Computed values

Crystal  Space group  Method  Result
RuAg2SrF8  P2/m, no. 10  DFT (r2SCAN)  formation energy -2.3 eV per atom
C6NH6Br3  P2_1/m, no. 11  HSE06@PBE  calculated VBM–CBM gap 4.5 eV
wadsleyite (Mg2SiO4)  -  DFT (r2SCAN)  vibrational frequency with the highest IR intensity 910 cm^-1; integrated IR intensity (strongest peak) 735 km/mol; IR intensity summed over all modes 4686 km/mol; highest polar longitudinal optical phonon frequency 1042 cm^-1
VSb2  I4/mcm  DFT (r2SCAN)  V-site μ_spin magnitude (incl. SOC) 2.15 Bohr magnetons
Ba2Co3P3  Immm  DFT-PBEsol  D(E) averaged from about 0.4 eV below to about 0.4 eV above EF 0.876 states/eV per atom; spin polarisation near the Fermi level -8.22 %; highest spin magnetic moment among all atomic sites 0.841 Bohr magnetons
Zn3Ir2NiLa3  P-62m, no. 189  DFT (r2SCAN)  unscreened intraband plasma energy 3.54 eV; lowest unscreened intraband plasma energy over electric-field directions 3.30 eV; position of the lowest plasmon resonance 12.81 eV; −ε1/ε2 at 633 nm 0.05; solar absorptivity of the opaque material 39 %; daylight transmittance of a 10 nm film 21 %
AlIn2As3  I-4m2, no. 119  r2SCAN+rVV10  volume 26 A^3/atom
Cu2PbGeS4  I-42m, no. 121  DFT (r2SCAN)  size of the S NMR quadrupolar coupling CQ 19.7 MHz; frequency of the uppermost S NQR line 10.0 MHz